Computed values

CHGNet 0.3.0 (machine-learned potential) gives SrSc2HfO6 in Imm2, orthorhombic a unit cell volume of 259.6 Å³ and a number of formula units Z of 2.
vdW-DF3-opt2 predicts that CuF in F-43m has a conventional cell volume of 111.9 Å³ and a number of formula units Z of 4.
hybrid DFT (HSE06) predicts that ordered CsSnBr1.25Cl1.75 in Pm, monoclinic has a unit cell volume of 715.8 Å³, a number of atoms in the cell of 20 and a volume per atom of 35.79 Å³.
DFT (r2SCAN) predicts that MgGa2GeSb4 in I-4, tetragonal has a cell volume V (16 atoms) of 482.7 Å³ and a volume per atom of 30.17 Å³.
MEAM (force field) predicts that CoNi3 in I4/mmm has a cell volume V (Z = 4) of 175.8 Å³ and a volume per atom of 10.99 Å³.
DFT (PBEsol) gives Ta3W2 in I4/mmm, tetragonal a unit cell volume (Z = 2) of 167.3 Å³.
r2SCAN+rVV10 gives C9H7BrN2O4 in P21 a cell volume of 487.1 Å³, a number of atoms in the cell of 46 and a volume per atom of 10.59 Å³.
DFT (r2SCAN) gives Ag2Mg2SiO5 in Ama2, orthorhombic a volume of the conventional unit cell (160 atoms) of 2005 Å³ and a volume per atom of 12.53 Å³.
DFT (r2SCAN) predicts that CdTiTa in P4/nmm, tetragonal has a cell volume (6 atoms) of 111.4 Å³ and a volume per atom of 18.57 Å³.
DFT (r2SCAN) predicts that Fe3Zn5 in Cmmm has a cell volume (16 atoms) of 205.0 Å³.
PBE+D3(BJ) predicts that Sb2Te3 in R-3m, rhombohedral has a cell volume V (hexagonal axes, Z = 3) of 471.7 Å³.
PET-MAD-S 1.6 (machine-learned potential) gives MgCdSeS in P1, triclinic a unit cell volume of 199.9 Å³ and a number of formula units Z of 2.